Calculated properties

vdW-DF3-opt1 gives TiPdSi (Pnma, #62) a volume of 14.6 Å³ per atom.

DFT (r2SCAN) predicts that TlSr4Al2O9 (I4/mmm, #139) has a width of hyperbolic range of 0.58 eV and a mean interband ε2 from 800 to 2500 nm of 0.96.

DFT (r2SCAN) gives PaCoAu (Cmcm, #63) an absorption of a small sphere in water (400 to 700 nm) of 10 μm²/μm³ and an absorption of a small sphere in water (700 to 1350 nm) of 4.5 μm²/μm³.

PET-OMAD-S (machine-learned potential) predicts that V6C3P (R3, #146) has an elastic constant C44 of 114.3 GPa, a Poisson's ratio (Hill average) of 0.327, a longitudinal speed of sound in a polycrystal of 7.898 km/s, a transverse speed of sound in a polycrystal of 4.006 km/s and an elastic Debye temperature of 603.4 K.

r²SCAN+D3(BJ)-ATM predicts that the (010) surface of Sr2PdO4 (Pbam) (4.9 Å film) has a surface energy of 1.72 J/m².

r²SCAN+U gives MnV2O4 (P1, #1) an energy above hull of 33 meV/atom and a density of 4.71 g/cm³. As measured, MnV2O4 (cubic spinel, Fd-3m) has a density of 4.76 g/cm³ (pycnometry).

r²SCAN+rVV10 and r²SCAN predicts that LiC5H3O4N2·H2O (P1) has an electron Frohlich coupling of 3.70, an electron polaron binding of 309 meV, a hole Frohlich coupling of 5.31 and a mean longitudinal polar phonon of 81 meV.

hybrid DFT (HSE06) predicts that the (110) surface of Ca3Co4Ga2 (C2/m) (7.6 Å film) has a calculated band gap of 0.00 eV.

r²SCAN+rVV10 predicts that a P6_3/m Ti3Se4 (10-10)/P6_3mc AlN (11-20) stack (remark: this method failed a lab check: work of separation) has a work of separation of 1.22 J/m².

DFT (r2SCAN) gives Y2CoGaC (P4/mmm, #123) a unscreened plasma energy of free electrons of 2.83 eV, a least unscreened plasma energy over polarisations of 2.49 eV, a lowest plasmon of 14.57 eV, a plasmonic quality −ε1/ε2 at 633 nm of 0.03, a sunlight absorbed by an opaque piece of 44 % and a daylight through a 10 nm film of 26 %.

DFT (r2SCAN) predicts that Ir2PdZn9 (P4/mmm, #123) has a width of hyperbolic range of 0.00 eV and a mean interband ε2 from 800 to 2500 nm of 50.

DFT (r2SCAN) predicts that PmSmTb2N4 (P2/m, #10) has an electron effective mass of 0.16 electron masses.

DFT (r2SCAN) predicts that WCrCo2 (P4/mmm, #123) has a states at the Fermi level per eV per atom of its element (W 5d) of 0.32, a states at the Fermi level per eV per atom of its element (Cr 3d) of 0.56 and a states at the Fermi level per eV per atom of its element (Co 3d) of 0.51.

DFT-PBEsol gives the (110) surface of Ti2MoFe (P4/mmm, #123) (8.5 Å thick) a mean distance to the nearest neighbour of 2.497 Å, a distance between the film's outermost nuclei of 6.473 Å and a shortest distance between two atoms of 2.399 Å.

DFT (r2SCAN) predicts that Ti4Nb2Sn3C3 (C2/c, #15) has a states at the Fermi level per eV per atom of its element (Ti 3d) of 0.81, a states at the Fermi level per eV per atom of its element (Nb 4d) of 0.77, a states at the Fermi level per eV per atom of its element (Sn 5s) of 0.029, a states at the Fermi level per eV per atom of its element (Sn 5p) of 0.20 and a states at the Fermi level per eV per atom of its element (C 2p) of 0.064.

r²SCAN with HSE06 band edges predicts that the point defect Vac_{Ga} in CuAu-ordered Ga0.5Al0.5N (under the most favorable growth conditions for the defect) has a formation energy with Fermi level at valence band top (charge +3) of 5.28 eV, a formation energy with Fermi level at valence band top (charge -2) of 11.51 eV and a formation energy with Fermi level at valence band top (charge -3) of 14.69 eV.

r²SCAN+U+rVV10 predicts that V(C4O4)F·2H2O (P21/c) has a field gradient Vzz (V) of -8.25 ×10²¹ V/m², a field gradient's asymmetry (V) of 0.27, a quadrupole coupling size (V) of 10.4 MHz, a highest NQR line (V) of 2.21 MHz, a field gradient Vzz (F) of 11.0 ×10²¹ V/m² and a field gradient's asymmetry (F) of 0.25.

hybrid DFT (HSE06) gives a substitutionally disordered alloy of (Ga0.625Al0.375)2O3 (R-3c, #167) a calculated band gap with spin-orbit coupling of 5.58 eV, a calculated least direct gap of 5.79 eV and a calculated gap bowing of 1.65 eV.

r²SCAN with HSE06 band edges gives the point defect Ag_{Ba} in Ba2LaAg5S6 (C2/m, #12) a transition level above valence band (0/-1) of 0.06 eV and a transition level below conduction band (0/-1) of 2.19 eV.

r²SCAN+rVV10 predicts that BiAs (C2/m) has a volume of 28.6 Å³ per atom.

DFT (r2SCAN) predicts that MnPtNi4 (Cmmm, #65) (+0.75% strain applied along the [100] axis) has a magnetic moment of 1.17 μB per atom.

r²SCAN+rVV10 gives HfTiBi4 (I422) a field gradient Vzz (Hf) of -11.0 ×10²¹ V/m², a field gradient's asymmetry (Hf) of 0.00, a quadrupole coupling size (Hf) of 895 MHz, a highest NQR line (Hf) of 192 MHz, a field gradient Vzz (Ti) of -3.56 ×10²¹ V/m² and a field gradient's asymmetry (Ti) of 0.00.

DFT (r2SCAN) predicts that SrLa2HfO6 (R3) has an electrons per atom (filled shells, La 5d) of 1.2, a band centre from the valence band top (filled shells, La 5d) of -1.97 eV, an electrons per atom (filled shells, La 4f) of 0.2, a band centre from the valence band top (filled shells, La 4f) of -1.06 eV, an electrons per atom (filled shells, Hf 5d) of 1.7 and a band centre from the valence band top (filled shells, Hf 5d) of -2.36 eV.

hybrid DFT (HSE06) gives K3Pr(PO4)2 (P21/m) (remark: 4f levels left out) a calculated least direct gap of 6.67 eV.